Computed values

Compound, Space group, Case, Method, Remark, Result, measured
As2Te2Se, R-3m, -, "r2SCAN+rVV10, harmonic", relaxed again to a volume 8% larger than its try's, "ω_upper/ω_lower of the lowest phonon gap (r2SCAN, 1 if none) 1; zero-point energy (r2SCAN) 20.5 meV atom⁻¹; S_vib(298 K, r2SCAN) 217.0 J/(mol K)", -
TiV5C6, C2/m, -, "r2SCAN, harmonic", -, "ω_upper/ω_lower of the lowest phonon gap (r2SCAN, 1 if none) 1.55; zero-point energy (r2SCAN) 79.8 meV atom⁻¹; S_vib(298 K, r2SCAN) 174 J/(mol K)", -
V2BC, Cmcm, -, "r2SCAN, harmonic", -, "ω_upper/ω_lower of the lowest phonon gap (r2SCAN, 1 if none) 1.27; zero-point energy (r2SCAN) 83.4 meV atom⁻¹; S_vib(298 K, r2SCAN) 54.8 J/(mol K)", -
Rh5Sn3, Pbam, -, "r2SCAN, harmonic", -, "ω_upper/ω_lower of the lowest phonon gap (r2SCAN, 1 if none) 1; zero-point energy (r2SCAN) 26.2 meV atom⁻¹; S_vib(298 K, r2SCAN) 296.8 J/(mol K)", -
CaThGe3O9, R-3, -, "r2SCAN, harmonic", -, "ω_upper/ω_lower of the lowest phonon gap (r2SCAN, 1 if none) 1; zero-point energy (r2SCAN) 71.5 meV atom⁻¹; S_vib(298 K, r2SCAN) 248 J/(mol K)", -
ZnTiN2, Pna21, element: Zn, "r2SCAN, harmonic", -, "ω_upper/ω_lower of the lowest phonon gap (r2SCAN, 1 if none) 1.18; zero-point energy (r2SCAN) 72.3 meV atom⁻¹; S_vib(298 K, r2SCAN) 71.6 J/(mol K); average vibrational frequency of Zn (r2SCAN) 169 cm-1; mean force constant of Zn (r2SCAN) 134 N/m; one-dimensional root-mean-square displacement of zinc at 0 K from r2SCAN 0.0422 angstrom", -
MgTi3N4, Cmmm, -, "r2SCAN, harmonic", -, "ω_upper/ω_lower of the lowest phonon gap (r2SCAN, 1 if none) 1; zero-point energy (r2SCAN) 76.0 meV atom⁻¹; S_vib(298 K, r2SCAN) 112.8 J/(mol K)", -
pyrite-type osmium disulfide (OsS2), -, -, "r2SCAN, harmonic", -, "ω_upper/ω_lower of the lowest phonon gap (r2SCAN, 1 if none) 1.37; zero-point energy (r2SCAN) 55.9 meV atom⁻¹; S_vib(298 K, r2SCAN) 60.9 J/(mol K)", standard entropy = 13 cal/(mol K) (298 K)
B28C3, P1, -, "r2SCAN, harmonic", -, "ω_upper/ω_lower of the lowest phonon gap (r2SCAN, 1 if none) 1.02; zero-point energy (r2SCAN) 133.5 meV atom⁻¹; S_vib(298 K, r2SCAN) 174 J/(mol K)", -
Y16PdAl15O48, P-1, -, "harmonic phonons (r2SCAN, with PBEsol+U's Born charges)", -, "ω_upper/ω_lower of the lowest phonon gap (r2SCAN, 1 if none) 1; zero-point energy (r2SCAN) 74.0 meV atom⁻¹; S_vib(298 K, r2SCAN) 1256 J/(mol K); harmonic vibrational heat capacity at 298 K calculated with r2SCAN 1456 J/(mol K)", -
Li2MgHfO4, P-4m2, -, "r2SCAN, harmonic", -, "ω_upper/ω_lower of the lowest phonon gap (r2SCAN, 1 if none) 1.13; zero-point energy (r2SCAN) 68.0 meV atom⁻¹; S_vib(298 K, r2SCAN) 136.0 J/(mol K)", -
BaZnF4, Cmc21, -, "r2SCAN+rVV10, harmonic", -, "ω_upper/ω_lower of the lowest phonon gap (r2SCAN, 1 if none) 1.02; zero-point energy (r2SCAN) 41.2 meV atom⁻¹; S_vib(298 K, r2SCAN) 174.6 J/(mol K)", -
ScRhP, P-62m, -, "r2SCAN, harmonic", -, "ω_upper/ω_lower of the lowest phonon gap (r2SCAN, 1 if none) 1.09; zero-point energy (r2SCAN) 40.2 meV atom⁻¹; S_vib(298 K, r2SCAN) 83.4 J/(mol K)", -
NaCuAl2Te4, I-42m, element: Cu, "r2SCAN+rVV10, harmonic", -, "ω_upper/ω_lower of the lowest phonon gap (r2SCAN, 1 if none) 1.11; zero-point energy (r2SCAN) 29.1 meV atom⁻¹; S_vib(298 K, r2SCAN) 308.8 J/(mol K); average vibrational frequency of Cu (r2SCAN) 114 cm-1; mean force constant of Cu (r2SCAN) 57 N/m; one-dimensional root-mean-square displacement of copper at 0 K from r2SCAN 0.0558 angstrom", -
La2Si3O9, P63/m, -, "r2SCAN, harmonic", -, "ω_upper/ω_lower of the lowest phonon gap (r2SCAN, 1 if none) 1.03; zero-point energy (r2SCAN) 84.7 meV atom⁻¹; S_vib(298 K, r2SCAN) 253 J/(mol K)", -
K3Pb5ThF17, P1, element: F, "r2SCAN, harmonic", -, "ω_upper/ω_lower of the lowest phonon gap (r2SCAN, 1 if none) 1.09; zero-point energy (r2SCAN) 33.1 meV atom⁻¹; S_vib(298 K, r2SCAN) 897 J/(mol K); r2SCAN F phonon band center 219 cm-1; mean force constant of F (r2SCAN) 63 N/m; one-dimensional root-mean-square displacement of fluorine at 0 K from r2SCAN 0.0722 angstrom", -
YHf2N3, P-3m1, -, "r2SCAN, harmonic", -, "ω_upper/ω_lower of the lowest phonon gap (r2SCAN, 1 if none) 1.76; zero-point energy (r2SCAN) 59.8 meV atom⁻¹; S_vib(298 K, r2SCAN) 126.6 J/(mol K)", -
Cd4OF6, P42/nmc, -, "r2SCAN, harmonic", -, "ω_upper/ω_lower of the lowest phonon gap (r2SCAN, 1 if none) 1.09; zero-point energy (r2SCAN) 42.5 meV atom⁻¹; S_vib(298 K, r2SCAN) 308 J/(mol K)", -
L12 ScIn3, -, -, "r2SCAN, harmonic", -, "ω_upper/ω_lower of the lowest phonon gap (r2SCAN, 1 if none) 1; zero-point energy (r2SCAN) 20.9 meV atom⁻¹; S_vib(298 K, r2SCAN) 170.0 J/(mol K)", -
Sc3GeN2, P-3m1, -, "r2SCAN, harmonic", -, "ω_upper/ω_lower of the lowest phonon gap (r2SCAN, 1 if none) 1.12; zero-point energy (r2SCAN) 58.5 meV atom⁻¹; S_vib(298 K, r2SCAN) 125.4 J/(mol K)", -
ScNi2Ge, Fm-3m, -, "r2SCAN, harmonic", -, "ω_upper/ω_lower of the lowest phonon gap (r2SCAN, 1 if none) 1.43; zero-point energy (r2SCAN) 30.0 meV atom⁻¹; S_vib(298 K, r2SCAN) 139.6 J/(mol K)", -
Cu4Te5S, Pmmn, element: Cu, "r2SCAN, harmonic", -, "ω_upper/ω_lower of the lowest phonon gap (r2SCAN, 1 if none) 1.33; zero-point energy (r2SCAN) 21.6 meV atom⁻¹; S_vib(298 K, r2SCAN) 439 J/(mol K); average vibrational frequency of Cu (r2SCAN) 114 cm-1; mean force constant of Cu (r2SCAN) 59 N/m; one-dimensional root-mean-square displacement of copper at 0 K from r2SCAN 0.0552 angstrom", -
Hg3BeSe4, I-42m, -, "r2SCAN, harmonic", -, "ω_upper/ω_lower of the lowest phonon gap (r2SCAN, 1 if none) 1.4; zero-point energy (r2SCAN) 27.6 meV atom⁻¹; S_vib(298 K, r2SCAN) 347.2 J/(mol K)", -
A15 Nb3Te, -, -, "r2SCAN, harmonic", -, "ω_upper/ω_lower of the lowest phonon gap (r2SCAN, 1 if none) 1; zero-point energy (r2SCAN) 31.4 meV atom⁻¹; S_vib(298 K, r2SCAN) 127.6 J/(mol K)", -